CuMn3O8 (R-3m) by r²SCAN+U+rVV10 => μ0M 0.75 T, spin polarisation P(EF) -67 %
TbCo3Ga2 (P6/mmm) by r2SCAN => net non-4f magnetic moment 0.00 μB per formula unit